First-principles data

Calculations on Na4Sc3AlS8 in No. 166 with r2SCAN meta-GGA yield a cell volume (hexagonal axes) of 941.3 Å³, a number of atoms in the cell of 48 and a volume per atom of 19.61 Å³.
With r²SCAN+rVV10, we obtain for GaNbWS5 in No. 6 a cell volume of 954.2 Å³ and a number of atoms in the cell of 48.
With SevenNet-0 (machine-learned potential), we obtain for MgZn2O3 in No. 139 a cell volume (Z = 2) of 120.2 Å³.
Calculations on In(NO3)(OH)F in No. 12 with HSE06+D3 yield a cell volume (32 atoms) of 437.4 Å³.
Calculations on In2PN in No. 115 with MACE-MPA-0 (machine-learned potential) yield a cell volume (Z = 1) of 81.83 Å³.
With PET-OMat-S (machine-learned potential), we obtain for RuNiAl4 in I4/mmm a cell volume of 194.2 Å³, a number of formula units Z of 2 and a volume per atom of 16.19 Å³.
Calculations on Ge2BiO3 in No. 12 with r²SCAN+rVV10 yield a cell volume (24 atoms) of 403.3 Å³ and a volume per atom of 16.80 Å³.
With DFT (PBE), we obtain for Cd4ZnSe2Te3 in No. 44 a cell volume of 648.0 Å³ and a number of formula units Z of 2.
Calculations on Ba8Ta16PoO24(PO3)(PO4)15 in P1 with r2SCAN meta-GGA yield a cell volume of 1825 Å³ and a number of formula units Z of 1.
With HSE06 hybrid DFT, we obtain for Ag2ZnTiS2Te2 in No. 42 a cell volume of 838.4 Å³ and a number of formula units Z of 4.
Calculations on PbGe5 in No. 115 with PET-OMAD-S (machine-learned potential) yield a cell volume (Z = 2) of 306.7 Å³.
With vdW-DF2, we obtain for Cs4Ge(P2Se6)2 in No. 29 a cell volume (Z = 4) of 2999 Å³ and a volume per atom of 35.70 Å³.